Q: What does r2SCAN give for Np3MnLi3Se8 (space group R-3m)?
A: The average Bader volume per Li atom is 4.0 Å3, the average Bader volume per Mn atom is 12.1 Å3, the average Bader volume per Np atom is 21.2 Å3 and the average Bader volume per Se atom is 35.1 Å3.

Task: estimate the r²SCAN+U result for ordered Rb0.75Na0.25Fe3O5 (space group F23).
Answer: atomic volume 15.9 Å³ per atom

Task: estimate the r2SCAN result for a dilute Mn impurity in InAg2Mg (space group Fm-3m) (remark: it replaces Mg).
Answer: E_sol at the solubility limit 0.19 eV, solute misfit volume -2.8 Å³ per solute atom and magnetic moment of the solute atom 4.3 μB

Task: estimate the OFR2 result for ordered SrSe0.5S0.5 (space group P4/mmm).
Answer: enthalpy of mixing ΔH_mix from the Fm-3m end members SrS and SrSe 13.66 meV atom⁻¹

Task: estimate the r2SCAN result for BaSrTe2O8 (space group P-3m1).
Answer: calculated min. direct gap 3.447 eV

Task: estimate the r2SCAN result for InAu8Ge2 (space group C2/m).
Answer: imaginary part of the dielectric constant due to interband transitions at 3 eV 9.6 and imaginary part of the dielectric constant due to interband transitions at 5 eV 5.4

Q: What does r²SCAN+rVV10 give for KNH4O (space group C2/m)?
A: The energy above the convex hull is 12 meV atom⁻¹, the atomisation energy per atom is 3.39 eV/atom and the mass per unit volume is 1.67 g/cm^3.

Q: What does r2SCAN give for ZnAg14Si (space group Amm2)?
A: The Ag 4d partial density of states at the Fermi level per eV per Ag atom is 0.046, the Zn 3d partial density of states at the Fermi level per eV per Zn atom is 0.007 and the Si 3p partial density of states at the Fermi level per eV per Si atom is 0.61.

Task: estimate the r²SCAN+rVV10 result for RbBeI3 (space group C2/m).
Answer: energy separation ΔE to the next valence band 0.07 eV

Q: What does r2SCAN give for ordered Ba2Sr0.75Ca0.25WO6 (space group P-1)?
A: The band gap pressure coefficient is 12.4 meV/GPa, the calculated derivative of the band gap with respect to ln V is -1.41 eV and the bulk modulus (K) is 113 GPa.

Q: What does r2SCAN give for the (In_Hf–Zr_Hf) defect complex in baddeleyite-type hafnium dioxide?
A: The binding energy for In_Hf (q = -1) + Zr_Hf (q = 0) -> (In_Hf-Zr_Hf) (q = -1) (energy released on pairing) is 0.02 eV.

Task: estimate the r²SCAN+rVV10 result for Mg2HgCdSe4 (space group I-42m) (at 300 K).
Answer: median mean free path Λ of thermal energy carriers 15 nm, median group speed of heat-conducting phonon modes 1.8 km s⁻¹ and median lifetime of heat-carrying phonons 10 ps

Q: What does r²SCAN+rVV10, from the Fermi surface give for Er15Ga2Si14 (space group Immm)?
A: The average Drude plasma frequency is 3.38 eV.

Q: What does r2SCAN give for Ta2C (space group Pnma)?
A: The average Bader volume per Ta atom is 15.1 Å3 and the average Bader volume per C atom is 11.1 Å3.

Task: estimate the r2SCAN result for InAsO4 (space group Pnma).
Answer: bulk modulus B 85 GPa

Task: estimate the r²SCAN+U+rVV10 result for MoAgCl6 (space group P-1).
Answer: highest spin moment in any atom-centred sphere 1.40 μB

Q: What does r²SCAN+rVV10 give for the SrSn(001)/PbS(110) interface (remark: this method failed a lab check: work of separation)?
A: The interfacial work of separation is 1.07 J m⁻².

Task: estimate the r²SCAN with HSE06's shift result for a-Si0.64Al0.36O1.07N0.5 (remark: a learned potential made the glass).
Answer: calculated optical band gap E_g from the Tauc plot 5.336 eV and real part of the refractive index at 633 nm 1.714

Q: What does r2SCAN give for Co4Fe3V2 (space group C2/m)?
A: The vanadium electric field gradient (V_zz) is 1.18 ×10²¹ V/m², the asymmetry parameter η of the V EFG tensor is 0.21, the size of the V NMR quadrupolar coupling C_Q is 1.48 MHz and the V NQR frequency ν_NQR (highest line) is 0.316 MHz.

Task: estimate the r²SCAN+rVV10 shifted to the HSE06 gap result for Sr2Sn(Se4)(OH)6·6H2O (space group P-1).
Answer: long-wavelength refractive index 1.93, high-frequency dielectric constant ε_∞ 3.71, index of refraction n for 589 nm light 2.02, zero-frequency electronic birefringence Δn(0) 0.389, optical anisotropy Δn (589 nm) 0.564 and photon energy at which the direct absorption coefficient reaches 1 μm⁻¹ 2.51 eV

Task: estimate the r2SCAN result for antiperovskite Na3OI.
Answer: net spin moment 0.00 μ_B/atom

Q: What does r2SCAN give for CrCuSrS3 (space group Cmcm) (for T = 600 K)?
A: The intragranular κ_lat along the a axis (grain size 100 nm) is 2.4 W m⁻¹ K⁻¹, the κ_L ∥ b (within one 100 nm grain) is 1.1 W m⁻¹ K⁻¹ and the intragranular κ_lat along the c axis (grain size 100 nm) is 1.2 W m⁻¹ K⁻¹.

Q: What does r2SCAN give for Al2Au2Sm(001) (space group P4/nmm) (Al-terminated, with 2 Au beneath)?
A: The workfunction is 4.14 eV.

Task: estimate the r2SCAN result for Eu2H3Cl (space group P-3m1).
Answer: VB effective density of states at 300 K 1.9e+18 per cm³, energy separation to the next valence band of the same spin 0.66 eV and splitting between the highest spin-up and highest spin-down valence states 2.14 eV

Task: estimate the SOGGA result for FePt2B (space group Pnma).
Answer: calculated band-gap energy 0.00 eV

Q: What does r2SCAN give for Al4CuRh3La2 (space group P-4m2)?
A: The maximum ρλ over the transport axes is 28.0 ×10⁻¹⁶ Ω m².

Task: estimate the r2SCAN result for CuNiBa2As2 (space group P-6m2).
Answer: wavelength at the reflectance minimum 420 nm and dip reflectivity R_dip 25 %

Task: estimate the r2SCAN result for amorphous Ge20Te68Se12 (remark: a learned potential made the glass).
Answer: total dielectric constant (electronic + ionic) 23.1

Q: What does HSE06 give for Al2YbGe2(0001) (space group P-3m1) (6.7-Å-thick slab) (remark: doubtful)?
A: The calculated min. direct gap is 1.300 eV.

Q: What does PBEsol give for SnPb5Se6 (space group P-3m1)?
A: The lowest Γ-point phonon frequency excluding acoustic modes (imaginary reported as negative) is 29.30 1/cm.

Task: estimate the r2SCAN result for Cu2O5As (space group Pnnm).
Answer: mass per unit volume 4.59 g/cm^3

Task: estimate the r2SCAN result for NiMnZr4 (space group I422).
Answer: Zr 4d partial density of states at the Fermi level per eV per Zr atom 1.27, Mn 3d partial density of states at the Fermi level per eV per Mn atom 0.54 and Ni 3d partial density of states at the Fermi level per eV per Ni atom 0.41